{"formula": "YV2Ga2", "sg": "No. 139", "xc": "AM05", "unit cell volume [Å³]": 170.1, "number of atoms in the cell": 10}
{"formula": "SrAuH3", "sg": "No. 160", "xc": "DFT (LDA)", "remark": "doubtful: it relaxed to a cell whose proportions differ from the given one's by over 8%", "cell volume (hexagonal axes, Z = 3) [Å³]": 193.3}
{"formula": "ZrTi2PdSi4", "sg": "No. 47", "xc": "PET-OMat-S (machine-learned potential)", "volume of the conventional unit cell [Å³]": 124.0, "number of atoms in the cell": 8}
{"formula": "BaIrRhC2", "sg": "No. 119", "xc": "hybrid DFT (HSE06)", "volume of the conventional unit cell (10 atoms) [Å³]": 159.3}
{"formula": "La5Al12", "sg": "I-4m2", "xc": "DFT (r2SCAN)", "cell volume V [Å³]": 824.8, "number of formula units Z": 2}
{"formula": "monoclinic Nb6C5", "sg": "No. 12", "xc": "hybrid DFT (HSE06)", "conventional cell volume (Z = 2) [Å³]": 263.9}
{"formula": "YScInN3", "sg": "No. 129", "xc": "PET-OMAD-S+D3(BJ) (machine-learned potential)", "unit cell volume (12 atoms) [Å³]": 149.3}
{"formula": "Mg2TiGeO6", "sg": "No. 146", "xc": "DFT (r2SCAN)", "unit cell volume (hexagonal axes, Z = 3) [Å³]": 299.1}
{"formula": "Sc6TeSe4", "sg": "C2/m", "xc": "DFT (r2SCAN)", "unit-cell volume [Å³]": 485.1, "number of formula units Z": 2}
{"formula": "Mg2TlSbN4", "sg": "Pmn21", "xc": "hybrid DFT (HSE06)", "unit cell volume (16 atoms) [Å³]": 227.9}
{"formula": "Y3ScO6", "sg": "No. 148", "xc": "PET-OMat-S (machine-learned potential)", "unit cell volume (hexagonal axes) [Å³]": 859.5, "number of formula units Z": 6, "volume per atom [Å³]": 14.32}
{"formula": "CdZnSeTe", "sg": "No. 160", "xc": "hybrid DFT (HSE06)", "cell volume V (hexagonal axes, 12 atoms) [Å³]": 347.9}
{"formula": "Na2HgBr2Cl2", "sg": "No. 65", "xc": "SCAN", "conventional cell volume [Å³]": 369.9, "number of atoms in the cell": 14, "volume per atom [Å³]": 26.42}
{"formula": "Al2PCl2Br", "sg": "No. 10", "xc": "PET-OMat-S+D3(BJ) (machine-learned potential)", "unit-cell volume (Z = 2) [Å³]": 314.2, "volume per atom [Å³]": 26.18}
{"formula": "ZrTa2C", "sg": "No. 65", "xc": "DFT (r2SCAN)", "volume of the conventional unit cell [Å³]": 130.2, "number of atoms in the cell": 8, "volume per atom [Å³]": 16.28}
{"formula": "CdSe", "sg": "No. 225", "xc": "optB88-vdW", "unit-cell volume [Å³]": 191.7, "number of formula units Z": 4}
{"formula": "MgThBr6", "sg": "No. 162", "xc": "BEEF-vdW", "cell volume V [Å³]": 308.7, "number of formula units Z": 1}
{"formula": "Ra4Nb6O13", "sg": "No. 75", "xc": "DFT (r2SCAN)", "volume of the conventional unit cell (23 atoms) [Å³]": 376.3, "volume per atom [Å³]": 16.36}
{"formula": "Sb2O2Se", "sg": "No. 139", "xc": "MACE-MPA-0 (machine-learned potential)", "cell volume (10 atoms) [Å³]": 174.9}
{"formula": "V4W", "sg": "No. 87", "xc": "PET-OMat-S (machine-learned potential)", "volume of the unit cell [Å³]": 139.8, "number of atoms in the cell": 10}
{"formula": "BaCu2P4", "sg": "No. 70", "xc": "DFT (r2SCAN)", "unit cell volume [Å³]": 1051, "number of atoms in the cell": 56, "volume per atom [Å³]": 18.77}
{"formula": "Sr2SmCu2TaO8", "sg": "P4/mmm", "xc": "DFT (r2SCAN)", "unit cell volume [Å³]": 177.1, "number of formula units Z": 1, "volume per atom [Å³]": 12.65}
{"formula": "Sn3Si2Ge5", "sg": "No. 160", "xc": "DFT (PBE)", "cell volume V (hexagonal axes) [Å³]": 800.6, "number of formula units Z": 3, "volume per atom [Å³]": 26.69}
{"formula": "Ga2Sb4N3P3", "sg": "No. 156", "xc": "DFT (PBEsol)", "conventional cell volume (Z = 1) [Å³]": 237.5}
{"formula": "CeYH2Cl4", "sg": "No. 187", "xc": "r2SCAN+rVV10", "cell volume V (Z = 1) [Å³]": 165.7}
{"formula": "HfTi2CN", "sg": "No. 44", "xc": "PET-OMat-S (machine-learned potential)", "conventional cell volume (Z = 2) [Å³]": 128.6}
{"formula": "MnFeO3", "sg": "No. 2", "xc": "r2SCAN+U", "unit cell volume (10 atoms) [Å³]": 102.1, "volume per atom [Å³]": 10.21}
{"formula": "In2GaP2Sb", "sg": "No. 156", "xc": "DFT (PBEsol)", "unit cell volume [Å³]": 158.2, "number of formula units Z": 1}
{"formula": "CaRh2Zn9", "sg": "No. 141", "xc": "DFT (r2SCAN)", "unit-cell volume (Z = 4) [Å³]": 747.8}
{"formula": "KLaP2S6", "sg": "Pc", "xc": "DFT (r2SCAN)", "volume of the unit cell [Å³]": 487.4, "number of atoms in the cell": 20}
{"formula": "Ca2TiO4", "sg": "No. 227", "xc": "r2SCAN+U", "unit cell volume (Z = 8) [Å³]": 752.6}
{"formula": "TbB3O6", "sg": "No. 146", "xc": "DFT (PBE)", "conventional cell volume (hexagonal axes, Z = 3) [Å³]": 249.9, "volume per atom [Å³]": 8.330}